Computed values

formula & space group & theory & result \\
\hline
Mo1 Ta2 W1 & P4mm & GGA-PBEsol & volume of the unit cell 65.88 Å³; number of atoms in the cell 4 \\
Ge1 O4 Ti1 & Cmmm & PET-OMAD-S (machine-learned potential) & unit cell volume (12 atoms) 118.7 Å³ \\
Be3 Mg1 O4 & Cm & PET-OMAD-S (machine-learned potential) & unit cell volume 129.6 Å³; number of formula units Z 2; volume per atom 8.103 Å³ \\
Br6 Ce1 Mg1 Na1 & P-31c & r2SCAN+U & unit cell volume (Z = 2) 577.8 Å³ \\
cubic BaSnO3 & Pm-3m & GGA-PBE & unit cell volume (Z = 1) 73.30 Å³ \\
Sc6 Te9 Zr1 & P-31m & r²SCAN & unit-cell volume (Z = 1) 449.3 Å³ \\
Al3 Co2 Mo1 & P4/mmm & GGA-PBEsol & unit cell volume 74.99 Å³; number of atoms in the cell 6 \\
Cl1 F1 H1 K1 & Ima2 & r²SCAN & unit cell volume (Z = 4) 310.4 Å³ \\
Mo1 Ti1 & Cmmm & DFT-LDA & unit cell volume 60.51 Å³; number of formula units Z 2 \\
TaW6Cu & P4/mmm & r²SCAN & volume of the unit cell (Z = 1) 126.1 Å³ \\
As2 Ba4 Cs1 Rb3 Sb2 & I4mm & GGA-PBEsol & cell volume V 1098 Å³; number of formula units Z 2 \\
orthorhombic tridymite (SiO$_2$) & C222$_1$ & PET-MAD-S 1.6 (machine-learned potential) & volume of the unit cell 355.7 Å³; number of atoms in the cell 24 \\
LiCu3 & R-3m & GGA-PBEsol & conventional cell volume (hexagonal axes, Z = 3) 136.6 Å³ \\
Al5 As8 Ga3 & P1 & r²SCAN & cell volume 365.3 Å³; number of atoms in the cell 16 \\
Zr6MnInBi & P-6 & GGA-PBEsol & cell volume V (9 atoms) 189.8 Å³; volume per atom 21.09 Å³ \\
Al3 Au4 Hf1 & P4/mmm & DFT-LDA & unit cell volume 130.1 Å³; number of formula units Z 1 \\